First-principles data

Within r2SCAN meta-GGA, Pd₆Cu₅As in Immm, no. 71 is found to have a real part of the dielectric function at 633 nm of -8.1 and an ε2 at 633 nm of 18.